DFT results

Crystal & Functional & Remark & Result \\
\hline
strontium titanate (100)/trigonal lanthanum oxide (0001) & r2SCAN+rVV10 & - & work of separation 1.52 J/m²; shortest distance across 1.86 Å; interface dipole 0.488 eV \\
lead selenide (100)/magnesium oxide (100) & r2SCAN+rVV10 & - & work of separation 0.48 J/m²; shortest distance across 3.12 Å; interface dipole -0.12 eV \\
molybdenum disilicide (101)/MgPSe$_{3}$ (0001) & r2SCAN+rVV10 & this method failed a lab check: work of separation & work of separation 0.44 J/m² \\
SRO (010)/zinc selenide (100) & r2SCAN+rVV10 & this method failed a lab check: work of separation & work of separation 1.51 J/m² \\
rhombohedral alumina (0001)/strontium fluoride (111) & r2SCAN+rVV10 & - & work of separation 1.06 J/m²; shortest distance across 1.80 Å; interface dipole 0.305 eV \\
gold (111)/Pt$_{3}$Si (10$\bar{1}$) & r2SCAN+rVV10 & - & work of separation 2.40 J/m²; shortest distance across 2.33 Å; contact potential 0.07 eV \\
BaPdS$_{2}$ (110)/sodium chloride (110) & r2SCAN+rVV10 & - & work of separation 0.315 J/m²; shortest distance across 2.92 Å; interface dipole -0.162 eV \\
trigonal germanium dioxide (10$\bar{1}$0)/bismuth dioxide (100) & r2SCAN+rVV10 & - & work of separation 1.24 J/m²; shortest distance across 1.74 Å; interface dipole 1.55 eV \\
F-43m GaN(110) on Fm-3m BaF2(110) & r2SCAN+rVV10 & - & work of separation 1.11 J/m²; shortest distance across 2.13 Å; interface dipole 3.42 eV \\
potassium (110)/HfRu (110) & r2SCAN+rVV10 & - & work of separation 1.13 J/m²; shortest distance across 3.19 Å; contact potential -2.03 eV \\
HfW$_{2}$ (100)/scandium trialuminide (100) & r2SCAN+rVV10 & - & work of separation 4.16 J/m²; shortest distance across 2.53 Å; contact potential -0.275 eV \\
hafnium (0001)/cubic hafnium oxide (111) & r2SCAN+rVV10 & this method failed a lab check: work of separation & work of separation 2.10 J/m² \\
gold (111)/titanium disilicide (111) (C49 structure) stack & r2SCAN+rVV10 & - & work of separation 2.21 J/m²; work of adhesion (at most twice the metal's surface energy) 2.21 J/m²; contact angle 36 degrees; spacing 1.75 Å \\
Pnma SnS(100) on Fm-3m CeO2(111) & r2SCAN+rVV10 & - & work of separation 0.47 J/m²; shortest distance across 2.21 Å; interface dipole -0.06 eV \\
P63mc ZnO(11-20) on P-3m1 Ba5Nb4O15(0001) & r2SCAN+rVV10 & - & work of separation 0.869 J/m²; shortest distance across 2.04 Å; interface dipole 2.22 eV \\
Pm-3m TbMg(100) on F-43m BeS(110) & r2SCAN+rVV10 & this method failed a lab check: work of separation & work of separation 1.19 J/m² \\
cadmium (10$\bar{1}$1)/zinc telluride (110) & r2SCAN+rVV10 & this method failed a lab check: work of separation & work of separation 0.67 J/m² \\
AlGa$_{3}$N$_{4}$ (010) [wurtzite (11-20)]/Zn$_{2}$PN$_{3}$ (100) & r2SCAN+rVV10 & - & work of separation 3.83 J/m²; shortest distance across 1.94 Å; interface dipole 0.903 eV \\
C2/c LaNbO4(110) on Fm-3m CaO(100) & r2SCAN+rVV10 & - & work of separation 0.80 J/m²; shortest distance across 2.32 Å; interface dipole 0.33 eV \\
terbium nitride (100)/triclinic HZO (101) [baddeleyite (-101)] & r2SCAN+rVV10 & - & work of separation 1.82 J/m²; shortest distance across 2.15 Å; interface dipole -1.32 eV \\
barium metasilicate (001)/CaGeN$_{2}$ (101) & r2SCAN+rVV10 & - & work of separation 1.34 J/m²; shortest distance across 2.29 Å; interface dipole -0.12 eV \\
P63mc CdBr2(0001) [4H polytype] on F-43m AlP(110), fit 3 & r2SCAN+rVV10 & - & work of separation 0.174 J/m²; shortest distance across 3.51 Å; interface dipole -0.102 eV \\
yttrium hexaboride (110)/Si$_{2}$CN$_{4}$ (100) & r2SCAN+rVV10 & this method failed a lab check: work of separation & work of separation 1.62 J/m² \\
I4/mmm BaO2(110) on R-3m RbSmO2(10-14) & r2SCAN+rVV10 & - & work of separation 0.560 J/m²; shortest distance across 2.82 Å; interface dipole -0.144 eV \\